With r2SCAN+SOC, we obtain for monoclinic AlIn₃P₃Sb in Pm, #6 (uniaxially strained by +1.2% along [100]) a volume per atom of 26 Å^3/atom.

Calculations on tetragonal La₂Ag₂O₂TeSe in P4mm, #99 with HSE06 + SOC yield an intrinsic conductivity normalised by the relaxation time τ at 900 K of 3.8e-05 ×10¹⁸ per Ω m s.

With r2SCAN+rVV10, we obtain for monoclinic Sn₈Sb₄Te₃ in C2/m, #12 a calculated energy gap of 0.0 eV.

With DFT-r2SCAN, we obtain for orthorhombic Ca₂GaSi in Amm2, #38 a modulus of rigidity (G) of 39.0 GPa, a modulus of elasticity of 92.5 GPa, a Poisson's ratio σ of 0.19, a mass density of 2.96 g/cm3, a bulk modulus of elasticity of 48.9 GPa and a universal anisotropy index (5G_V/GR + KV/KR − 6) of 0.16.

With DFT-HSE06, we obtain for inverse perovskite Ti₃InN (+1% isotropic strain within the (001) plane) a calculated energy gap of 0.0 eV.

With r2SCAN+rVV10 with HSE06 band edges, we obtain for P63/mmc Ti3AlC2(0001) on R-3c LaAlO3(0001) (remark: this method failed a lab check: a barrier's change between two metals on one substrate) an n-type Schottky barrier of 0.92 eV and a p-type Schottky barrier of 4.32 eV.

With r2SCAN + SOC, we obtain for conduction electrons in monoclinic Hg₂CdS₃ in Cc, #9 (remark: The undoped crystal's own electrons and holes change the coefficient by 10 μV/K or more up to 10¹⁸ per cm³ at 600 K and up to 10¹⁸ at 900 K, and the second set's often at heavier doping and lower temperature too. Those values hang on the gap, and on giving electrons and holes the same relaxation time. r2SCAN usually makes a gap too narrow. HSE06 gives these bands a gap of 0.94 eV) a S at carrier concentration 1e+18 cm⁻³ and T = 900 K of -146 uV/K and a S at carrier concentration 1e+19 cm⁻³ and T = 900 K of -137 uV/K.

With r2SCAN+rVV10, we obtain for triclinic C₁₈H₂₄CuN₆O₆ in P1̄, #2 a ΔE_hull of 147 meV/atom, a cohesive energy of the solid of 4.78 eV atom⁻¹ and a mass density of 1.67 g/cm3.